DFT results

Compound & Symmetry & System & Method & Remark & Result \\
\hline
AlO(NO3) & Pnma & - & DFT-r2SCAN & - & volumetric mass density 2.28 g/cc; energy relative to the most stable decomposition products 41 meV/atom; cohesive energy E$_{c}$ 4.72 eV atom⁻¹ \\
SrCaMnGaO5 & C2 & - & r2SCAN+U and HSE06 & signs depend on the cell's orientation & piezoelectric strain constant d14 -1.4 pC/N; piezoelectric strain constant d16 -3.9 pC/N; piezoelectric strain constant d21 -4.3 pC/N; piezoelectric strain constant d22 6.0 pC/N; piezoelectric strain constant d23 -0.5 pC/N; piezoelectric strain constant d25 -3.4 pC/N \\
orthorhombic magnesium zinc platinum oxide MgZnPtO$_{4}$ & Imma & (110) surface plane, terminated by a half layer of Zn over 2 O, from the bulk band edges & DFT-HSE06 & - & surface ionization potential (IP) 6.33 eV \\
tetragonal lithium lanthanum tantalum oxide Li$_{2}$LaTa$_{2}$O$_{7}$ & I4/mmm & - & DFT-r2SCAN & - & enthalpy of formation -3.04 eV atom⁻¹ \\
trigonal Ca-Mg-Bi compound CaMg$_{5}$Bi$_{4}$ & P$\bar{3}$m1 & free holes & HSE06 with spin–orbit coupling & - & maximum S²σ/τ at 300 K 2.4 ×10¹⁰ W/(m K² s) \\
Sb$_{22}$Ge$_{12}$S$_{44.2}$Se$_{21.8}$ glass & - & - & a learned potential & - & specific mass 3.855 g/cc; atomic number density 34.709 atoms/nm³ \\
orthorhombic lead tin sulfide Pb$_{2}$SnS$_{3}$ & Pmmn & - & SOGGA & - & theoretical band-gap energy 0.00 eV \\
orthorhombic C$_{7}$HN & Pnma & - & DFT-HSE06 & - & theoretical min. direct gap 0.38 eV \\